At the DFT-r2SCAN level, a (101̄0) slab of hexagonal Al₃Ta₅C (P6₃/mcm, #193) shows a hydrogen adsorption energy calculated with the r²SCAN functional of -0.90 eV, an OH adsorption energy (r2SCAN) of -1.655 eV and a ΔE(H*) − ΔE(OH*) computed with r2SCAN of 0.75 eV.